DFT results

According to PBEsol, with HSE06's band energies, tetragonal Al5AsP4 (I-4, No. 82) (carriers: electrons) has a μ_e (best axis, full e–ph matrix elements) of 610 cm²/Vs, a μ_e ⊥ c (tetragonal, trigonal or hexagonal) of 600 cm²/Vs, an electron mobility along the c axis of a tetragonal, trigonal or hexagonal crystal of 610 cm²/Vs, a weighted electron mobility μ(m*_DOS/m_e)^(3/2) of 380 cm²/Vs, an electron momentum relaxation time of 110 fs and a magnitude of the Seebeck coefficient at an electron concentration of 10¹⁸ cm⁻³ in that model of 400 μV/K.